Calculated properties

With r2SCAN, we obtain for CrCo5As (space group P4/mmm) a density of states at the Fermi level of 0.80 per eV per atom. With r2SCAN, we obtain for ZrRuRhPt (space group #47) a density of states at the Fermi level of 0.87 per eV per atom.